{"formula": "niobium vanadium iron antimonide NbV3Fe4Sb4", "sg": "P-43m, cubic", "xc": "r2SCAN+rVV10", "remark": "doubtful: it includes the strain energy of another functional's geometry", "mixing energy relative to NbFeSb and VFeSb in the F-43m structure [meV atom⁻¹]": 12.86}